crystal	theory	result
(0001) facet of Os (100 °C, 100 Pa)	VASP (RPBE)	lowest exchange energy with the second layer 0.00 eV; barrier of OH + H 0.95 eV; log10 of the cleaning time in seconds 6.71
Cu on Rh(111) at 10000 Pa and 190 °C	our DFT code (PBE)	lowest exchange energy with the second layer 0.37 eV; barrier of O + H 1.14 eV; log10 of the cleaning time in seconds -0.96